Calculated properties

[Ziman's formula (on r2SCAN's electron-phonon coupling, with PBEsol's spin-orbit correction)] Hf3ScN4 (Cmmm, #65), spin-orbit: if heavy: phonon-limited TCR at room temperature (r2SCAN, including any SOC correction) = 0.430 % per K
[Ziman's formula (on r2SCAN's electron-phonon coupling, with PBEsol's spin-orbit correction)] Ni2ThSi2 (I4/mmm, #139), spin-orbit: if heavy: phonon-limited TCR at room temperature (r2SCAN, including any SOC correction) = 0.369 % per K